## Ag2GaInSr (Imm2)
DFT (r2SCAN) results
energy above hull: 27 meV/atom
cohesive energy: 2.89 eV/atom
states at Fermi level: 0.40 per eV per atom
unenhanced Sommerfeld coefficient: 4.75 mJ/(mol K²)
density: 6.86 g/cm³